C₂Ge₂Nb₃Ti (P3m1), neutral titanium-on-niobium antisite defect (site 2 of 3), 32-site supercell
functional: r2SCAN+SOC
DOS near E_F (about ±0.4 eV): 0.463 states/eV per atom

CNb₂Sn MAX phase
functional: DFT (r2SCAN)
∂P_a/∂T at constant strain at room temperature: 3.5 MPa/K
b-axis thermal pressure coefficient at room temperature: 3.5 MPa/K
c-axis thermal pressure coefficient at room temperature: 4.6 MPa/K

AgGaGeO₄ (I4̄)
functional: DD-RSH-CAM
theoretical bandgap: 5.04 eV

Ba4Ag6F19 (I23)
functional: DFT (r2SCAN)
Ag–F nearest-neighbor distance: 2.10 Å
Ba–F nearest-neighbor distance: 2.67 Å